YMgTl (P-62m); r2SCAN, with independent particles; 248 nm k value of the film 2.40; film RI at 248 nm 1.50